- tin(IV) sulfite [P2$_{1}$/c], vacancy on the oxygen sublattice, site multiplicity 4, Wyckoff letter e, coordinates 0.27 0.16 0.21: DD-RSH-CAM (2+/+) charge transition level above the VBM 1.93 eV, (2+/+) charge transition level below the CBM 4.53 eV, (+/0) charge transition level above the VBM 3.28 eV, (+/0) charge transition level below the CBM 3.18 eV, (0/-) charge transition level above the VBM 4.37 eV, (0/-) charge transition level below the CBM 2.09 eV
- BaO$_{10}$P$_{2}$V$_{2}$ [P2$_{1}$/c]: r2SCAN+U 11 component of the elastic stiffness tensor in Voigt notation 184 GPa, 12 component of the elastic stiffness tensor in Voigt notation 52.2 GPa, 13 component of the elastic stiffness tensor in Voigt notation 52.8 GPa, 22 component of the elastic stiffness tensor in Voigt notation 103 GPa, 23 component of the elastic stiffness tensor in Voigt notation 69.4 GPa, 33 component of the elastic stiffness tensor in Voigt notation 93.5 GPa
- Cd$_{2}$O$_{8}$TcU [Cmmm]: r2SCAN shifted to the HSE06 gap computed E$_{onset}$ − E$_{g}$ 0.23 eV, direct-transition absorption onset at α = 10 × 10⁴ cm⁻¹ 3.29 eV, absorption coefficient at 589 nm from direct transitions 1.4 per μm, ideal PCE at 0.5 μm absorber thickness (direct transitions only) 16.9 %
- La$_{0.8}$Ti$_{0.2}$O$_{1.37}$N$_{0.15}$/4H-SiC heterojunction: r2SCAN with hybrid band edges (remark: a learned potential made the glass; this method failed a lab check: barrier for electrons) conduction band offset E$_{c}$(La$_{0.8}$Ti$_{0.2}$O$_{1.37}$N$_{0.15}$) − E$_{c}$(4H-SiC) 0.059 eV